Simulation summary

Compound  Space group  Theory  Remark  Result
Ga2AlP2As  P3m1, No. 156  PBEsol+D3(BJ)  -  harmonic mean of the directional hole effective masses 0.234 m₀; Hill-averaged shear modulus G_H 46.32 GPa; polycrystalline Young's modulus (Hill) 117.9 GPa; C11 157.0 GPa; C12 55.54 GPa
ScOCl  C2/m  rVV10  doubtful  harmonic mean of the directional hole effective masses 1.411 m₀
Ag2ZnSiS4  I-42m, No. 121  WC  -  harmonic mean of the directional hole effective masses 1.005 m₀
Sr3CaO4  Cmmm  TASK  -  harmonic mean of the directional hole effective masses 0.994 m₀